InAuNiSn (P3m1) by PBEsol+DMFT -> Sommerfeld constant 5.616 mJ/(mol K²)
CsCl-type CsI (Pm-3m), at 1 GPa by PET-OMAD-S (machine-learned potential) -> mean coefficient of linear thermal expansion at T = 300 K 29.89 ppm/°C, Grüneisen parameter at 300 K 1.581, C$_P$(T = 300 K) 51.68 J/(mol K), 298.15 K entropy 117.88 J/(mol K) [observed: CsI (B2, Pm-3m) at ambient pressure: standard entropy 123.1 J/(mol K) (298.15 K); CsI (CsCl type, Pm-3m) at ambient pressure: Grüneisen parameter 1.94 (286 K, from expansion, bulk modulus and heat capacity, ultrasonic pulse), heat capacity 51.52 J/(mol K); CsI (cubic, Pm-3m) at ambient pressure: linear thermal expansion coefficient 50 10⁻⁶/K (single crystal)]
Nb$_6$InBi (Pm-3) by PBEsol+DMFT -> Sommerfeld constant 35.384 mJ/(mol K²)
rock-salt HfN (Fm-3m) by DFT (PBEsol) -> mean coefficient of linear thermal expansion at T = 300 K 6.038 ppm/°C, Grüneisen parameter at 300 K 1.830, C$_P$(T = 300 K) 40.02 J/(mol K), 298.15 K entropy 44.02 J/(mol K) [observed: linear thermal expansion coefficient 6.9 10⁻⁶/K (cubic B1, 273 to 1273 K), heat capacity 40.4 J/(mol K), standard entropy 45.2 J/(mol K) (cubic, 298 K)]
CaMgPtSn (Cmc2$_1$) by r2SCAN meta-GGA -> energy above the convex hull 0.0 meV atom⁻¹, cohesive energy (E$_{coh}$) 4.04 eV atom⁻¹, N(E$_F$) 0.36 per eV per atom, band-structure Sommerfeld coefficient γ$_{band}$ 3.36 mJ/(mol K²), density ρ 7.08 g/cm³, spin-orbit-corrected formation energy per atom -0.840 eV atom⁻¹
Ba$_3$Sc$_2$O$_5$S (P4/mmm) by r2SCAN meta-GGA -> S$_{vib}$ at 50 K 31 J/(mol K), S$_{vib}$ at 100 K 95 J/(mol K), S$_{vib}$ at 200 K 210 J/(mol K), S$_{vib}$ at 298 K 298 J/(mol K), S$_{vib}$ at 600 K 473 J/(mol K), S$_{vib}$ at 1000 K 609 J/(mol K)
chalcopyrite AGSe (AgGaSe2), element: Se by a learned potential, harmonic, on a structure that the potential relaxed and DFT didn't -> upper edge divided by lower edge of the lowest-frequency gap in the phonon spectrum computed with a machine-learning force field (1 without a gap) 1.05, zero-point vibrational energy (ZPVE) from a machine-learning interatomic potential 27.0 meV atom⁻¹, vibrational entropy at 298 K from a machine-learning potential 160.0 J/(mol K), centroid of the Se partial VDOS from a machine-learned force field (MLFF) 161 1/cm, MLIP-predicted per-axis RMS thermal displacement of Se atoms at 298 K 0.123 Å [observed: standard entropy 159.6 J/(mol K) (298 K, EMF)]
KGdGeS$_4$ (P2$_1$) by r2SCAN+rVV10 -> C$_v$(50 K) 51.8 J/(mol K), C$_v$(100 K) 102.2 J/(mol K), C$_v$(200 K) 144.9 J/(mol K), C$_v$(298 K) 158.9 J/(mol K), C$_v$(600 K) 170.1 J/(mol K), C$_v$(1000 K) 172.9 J/(mol K)